Computed values

KPbSnBr<sub>6</sub> (P-31c) / r²SCAN+rVV10 / calculated E<sub>gap</sub>: 0.3 eV
Al<sub>5</sub>Sb<sub>3</sub>Se<sub>3</sub> (Pmm2), on the lattice of Al5As3Se3 / HLE16 / calculated E<sub>gap</sub>: 1.2 eV